* CrK₃F₆ [#225]: GGA-PBEsol cell volume 658.4 Å³, number of formula units Z 4, volume per atom 16.46 Å³
* Y2O3 [Pbcn]: GGA-PBEsol cell volume (Z = 4) 276.6 Å³
* Cu₂CoGeAs₃ [#12]: r²SCAN+rVV10 cell volume 2190 Å³, number of formula units Z 20
* Mn₂CuNaSe₃ [#63]: r²SCAN cell volume 622.2 Å³, number of formula units Z 4
* Ga₄InSb₅ [#44]: r²SCAN cell volume 601.0 Å³, number of formula units Z 2
* GaHf₄GeSi₂ [#187]: DFT-LDA cell volume 150.7 Å³, number of formula units Z 1, volume per atom 18.83 Å³
* Ta₂SnS₄Se₂ [#12]: BEEF-vdW cell volume (18 atoms) 433.2 Å³
* Zn₂HgTe₂S [#36]: r²SCAN+rVV10 cell volume 646.8 Å³, number of formula units Z 4
* InCu₂Mn [#225]: r²SCAN cell volume 235.7 Å³, number of atoms in the cell 16, volume per atom 14.73 Å³
* WRh2Al [P4/mmm]: r²SCAN+rVV10 cell volume 55.13 Å³, number of formula units Z 1
* Cd₂TlNaCl₆ [#15]: r²SCAN+rVV10 cell volume 1142 Å³, number of formula units Z 4, volume per atom 28.55 Å³
* Rh₂YB₂C [#139]: GGA-PBEsol cell volume (Z = 2) 144.5 Å³